At the hybrid DFT (HSE06) level, a Ga vacancy in ordered Ga$_{0.875}$Al$_{0.125}$P (F$\bar{4}$3m) (4a (0, 0, 0)) (remark: further charges may be stable) shows a (1-/2-) CTL above the VBM of 1.04 eV, a (1-/2-) CTL below the CBM of 1.23 eV, a (2-/3-) CTL above the VBM of 1.27 eV and a (2-/3-) CTL below the CBM of 1.00 eV.

At the DFT (r2SCAN) level, In$_3$Sn (Fm$\bar{3}$m) shows a C$_{abs}$/V of a small sphere in water (400–700 nm) of 3.2 μm²/μm³ and a C$_{abs}$/V of a small sphere in water (700–1350 nm) of 1.3 μm²/μm³.

At the r2SCAN+rVV10 with HSE06 band edges level, P-62m Yb3Si5(10-10) on P63mc CdBr2(0001) [4H polytype] (remark: this method failed a lab check: a barrier's change between two metals on one substrate) shows an n-SBH of 0.0454 eV and a p-SBH of 3.84 eV.

According to r2SCAN with spin–orbit coupling, Rb$_3$Sc$_2$CrS$_6$ (C2/m) has a magnetocrystalline anisotropy energy per unit volume of 0.0091 MJ/m³, an anisotropy energy E$_{ani}$ of 0.016 meV per magnetic atom and a μ₀M_spin of 0.12 T.